Simulation summary

We ran GGA-PBEsol on CuKCl2 (space group R-3m) (+2% (0001) biaxial strain, out-of-plane dimension fixed) and found that its static dielectric constant is 3.7.

When Mg2Cd2SSe3 (space group Amm2) is calculated with r²SCAN, the static dielectric constant is 8.0.

We ran r2SCAN+U and HSE06 on CrYSeO6 (space group P-31c) and found that its static dielectric constant is 13.1.